DFT results

With PET-OMat-S (machine-learned potential), we obtain for tetragonal PdPt2Si2 in P4/mbm, No. 127 a unit cell volume (Z = 2) of 147.3 Å³. With r²SCAN+rVV10, we obtain for Cs4Ag2BiSb in Amm2 a volume of the conventional unit cell of 666.9 Å³ and a number of formula units Z of 2. Calculations on orthorhombic BaSrMgHgN in Pmmm, No. 47 with PET-OMat-S (machine-learned potential) yield a unit-cell volume of 406.1 Å³ and a number of atoms in the cell of 15. With DFT-r2SCAN, we obtain for monoclinic SrYPd2Bi3 in P21/m, No. 11 a unit cell volume of 1152 Å³ and a number of formula units Z of 6.